DFT results

Q: What does r2SCAN+rVV10 with HSE06 band edges give for C2/c SrAl4O7(100) on P42/mnm TiO2(101)?
A: The VBO (SrAl4O7 − TiO2) is -0.595 eV and the CBO (SrAl4O7 − TiO2) is 1.62 eV.

Q: What does r2SCAN+rVV10 with HSE06 band edges give for P-4m2 CdZnTe2(100) [zincblende (110)] on P42/nmc ZrO2(100)?
A: The VBO (CdZnTe2 − ZrO2) is 3.54 eV and the CBO (CdZnTe2 − ZrO2) is -0.62 eV.